Within r2SCAN, LaYAu2Ga2 (P-3m1) is found to have an absorption cross section per unit volume of a small sphere in water from 400 to 700 nm of 22 μm²/μm³ and an absorption cross section per unit volume of a small sphere in water from 700 to 1350 nm of 5.8 μm²/μm³.